Simulation summary

MgZn3Se4 in P-43m, holes by PBEsol on HSE06 bands+SOC => DOS effective mass including valley degeneracy at 300 K 1.2 m_0, effective density of states (300 K) 3.3 ×10¹⁹ per cm³, modelled thermoelectric power at 1 × 10¹⁸ carriers/cm³ and 300 K 480 μV/K, modelled peak thermoelectric power factor at 300 K 8.0 μW/(cm K²), electronic contribution to the dielectric constant 5.60, total dielectric constant (electronic + ionic) 8.6